Computed values

1. Nb<sub>2</sub>Ru intermetallic (P-3m1, #164): r2SCAN intensity reflection coefficient at 450 nm 63 %, intensity reflection coefficient at 550 nm 67 %, intensity reflection coefficient at 633 nm 68 %, intensity reflection coefficient at 650 nm 69 %
2. Ag<sub>2</sub>AuF (silver gold fluoride) (R3m, #160): r2SCAN intensity reflection coefficient at 450 nm 34 %, intensity reflection coefficient at 550 nm 45 %, intensity reflection coefficient at 633 nm 76 %, intensity reflection coefficient at 650 nm 77 %
3. Ca<sub>2</sub>Mg<sub>3</sub>Ir<sub>2</sub> intermetallic (C2/m, #12): r2SCAN intensity reflection coefficient at 450 nm 49 %, intensity reflection coefficient at 550 nm 54 %, intensity reflection coefficient at 633 nm 59 %, intensity reflection coefficient at 650 nm 60 %
4. Y4GeAs2S (P2/m): r2SCAN intensity reflection coefficient at 450 nm 34 %, intensity reflection coefficient at 550 nm 34 %, intensity reflection coefficient at 633 nm 34 %, intensity reflection coefficient at 650 nm 34 %